Calculated properties

AsSbSeTe2 in R3m, No. 160 by LDA -> cell volume (hexagonal axes) 400.2 Å³, number of formula units Z 3
C6H6N2O4S in Cc, No. 9 by r²SCAN+D3(BJ) -> cell volume 757.9 Å³, number of formula units Z 4
rhodium copper zinc germanide (Rh2Cu2Zn2Ge) in I4/mmm, No. 139 by r²SCAN+rVV10 -> cell volume (Z = 2) 179.2 Å³
Fe6GaTe6 in Fmmm by r2SCAN -> cell volume (Z = 4) 1447 Å³
neodymium osmium aluminum boride (NdOs2Al2B) in P4/mmm, No. 123 by HSE06 -> cell volume (6 atoms) 99.07 Å³
cesium rhodium hydride (Cs2RhH5) in P4/mmm, No. 123 by r2SCAN -> cell volume (Z = 1) 160.8 Å³
intermetallic ScRhIr2 in P4/mmm, No. 123 by PBEsol -> cell volume (4 atoms) 58.76 Å³
Al3Cu2NiZrY2 in Amm2, No. 38 by SevenNet-l3i5 (machine-learned potential) -> cell volume (Z = 2) 323.9 Å³